Computed values

Compound, Space group, Functional, Result
HgZnSn2Bi4, I-4, vdW-DF3-opt2, cell volume V 587.1 Å³; number of formula units Z 2
Ta₂Sn₂C, "R3̄m, rhombohedral", DFT-PBE, "cell volume V (hexagonal axes, Z = 3) 289.3 Å³"
Sr₄NiAu, "P4/mmm, tetragonal", MACE-MPA-0 (machine-learned potential), cell volume V 214.0 Å³; number of atoms in the cell 6
Sr₂TiNbO₆, "P4/mmm, tetragonal", SevenNet-0 (machine-learned potential), cell volume V 130.2 Å³; number of formula units Z 1
Hf₃Ta₂SbN₆, "P3m1, trigonal", DFT-r2SCAN, cell volume V (12 atoms) 145.6 Å³
TiV₃C₄, "Pmm2, orthorhombic", GFN1-xTB (tight binding), cell volume V 87.59 Å³; number of atoms in the cell 8
Hg₃Mg₃S₅Te, "P3m1, trigonal", r2SCAN0, cell volume V 303.7 Å³; number of atoms in the cell 12
Ba₂MnInTe₅, "Cmc2₁, orthorhombic", r2SCAN+rVV10, cell volume V 1261 Å³; number of atoms in the cell 36
ZrIn₂Zn, "I4/mmm, tetragonal", PET-OMat-S (machine-learned potential), cell volume V 169.0 Å³; number of formula units Z 2; volume per atom 21.13 Å³
Cu₂GaTlS₄, "I4̄, tetragonal", DFT-PBE, cell volume V (16 atoms) 337.0 Å³
In₆NP₃Sb₂, "P3m1, trigonal", PET-OMat-S (machine-learned potential), cell volume V (12 atoms) 332.0 Å³; volume per atom 27.67 Å³
TiSnSi₂O₈, "Immm, orthorhombic", PBE+U, cell volume V (Z = 2) 239.3 Å³; volume per atom 9.970 Å³
Au, Fm-3m, DFT-r2SCAN, cell volume V 70.10 Å³; number of atoms in the cell 4; volume per atom 17.53 Å³
SrPd2Sn2, P4/nmm, DFT-r2SCAN, cell volume V (10 atoms) 232.6 Å³
brucite Mg(OH)₂, "P3̄m1, trigonal", r2SCAN+rVV10, cell volume V (Z = 1) 39.20 Å³
ZnCd₂Hg₃S₃Te₃, "Cm, monoclinic", DFT (LDA), cell volume V 669.4 Å³; number of atoms in the cell 24